RaAc2AgO5 (P4/mbm) by r2SCAN meta-GGA (remark: the magnetic order is undecided) → total magnetic moment 1.00 μB per formula unit
Co2RhIr2 (Cmmm) by r2SCAN meta-GGA → magnetic moment 0.00 μB per formula unit
BiAl(BO3)2 (C2) by PBE0 → magnetic moment 0.00 μB/formula unit
Ba3SnN (P63/mmc) by r2SCAN+rVV10 → magnetic moment per formula unit 0.8 μB
FeNi (Pm-3m) by r2SCAN meta-GGA → total magnetic moment 3.79 μB/formula unit
CrMnAs2 (P-3m1) by r2SCAN meta-GGA → magnetic moment 6.9 μB/formula unit
Y2Ru2Te (P6_3/mmc) by r2SCAN meta-GGA (remark: the magnetic order is undecided) → net magnetic moment 0.00 μB per formula unit
Mn3NbZn8 (P3m1) by DFT (PBEsol) (remark: another spin order may be lower) → magnetic moment per formula unit 7.82 μB
Hf2NbMn3 (R-3m) by vdW-DF-C09 (remark: another spin order may be lower) → magnetic moment per formula unit 2.71 μB
NbOsSn (F-43m) by r2SCAN meta-GGA → magnetic moment per formula unit 0.00 μB
CaV4O6 (P2_1/m) by r2SCAN+U → total magnetic moment 0.00 μB/formula unit
Tl3PaPu2S6 (C2/m) by r2SCAN+rVV10 → magnetic moment 0.00 μB/formula unit
La2ScTiO6 (P2_1/c) by WC → net moment 1.00 μB/formula unit
V2WTiO8 (Pm) by DFT (PBEsol) (remark: another spin order may be lower) → net magnetic moment per formula unit 3.25 μB
PdCr2Te4 (C2/m) by rMS-RPBEl (remark: not the ground state) → magnetic moment 5.82 μB/formula unit
SnSeS (P3m1) by HSE06 hybrid DFT → total magnetic moment per formula unit 0.00 μB
MnFe8Ni3 (Pmmm) by PBEsol+SOC (remark: another spin order may be lower) → magnetic moment 26.00 μB per formula unit
TiVO4 (I4_1md) by r2SCAN+U (remark: the magnetic order is undecided) → magnetic moment per formula unit 1.00 μB
ScMnAu2 (P4/mmm) by DFT-LDA (remark: not the ground state) → total spin moment 3.30 μB/formula unit
Th3GeSi4 (Amm2) by r2SCAN meta-GGA → net moment 0.00 μB per formula unit
Ti2NbPtN (P4/mmm) by r2SCAN meta-GGA → net magnetic moment 0.89 μB/formula unit
AmNTe (P4/nmm) by rVV10 (remark: another spin order may be lower) → net moment per formula unit 4.66 μB
LiFeWO4Cl (P2_1/m) by r2SCAN+U → magnetic moment per formula unit 0.00 μB
MnNi2InN (P-3m1) by r2SCAN meta-GGA → total magnetic moment 0.00 μB/formula unit
YCrAsS (P4/nmm) by DFT (PBEsol) → magnetic moment 0.00 μB/formula unit
Ca3PbS4 (Pm-3m) by r2SCAN+rVV10 → total magnetic moment per formula unit 0.00 μB
NiTaF6 (Fm-3m) by r2SCAN+rVV10 (remark: another spin order may be lower) → total spin moment 1.00 μB per formula unit
NiCrO(PO4) (C2/c) by r2SCAN meta-GGA → net moment 1.00 μB per formula unit
TiAu2Ga (P4/mmm) by r2SCAN meta-GGA (remark: another spin order may be lower) → net magnetic moment 1.01 μB/formula unit
Y4Al2N (I4/mmm) by r2SCAN+rVV10 → total spin moment per formula unit 0.00 μB
Sr3AlAs3 (Cmce) by r2SCAN+rVV10 → magnetic moment 0.00 μB/formula unit
Cs2NbSCl5 (I4mm) by r2SCAN+rVV10 → net moment 0.00 μB per formula unit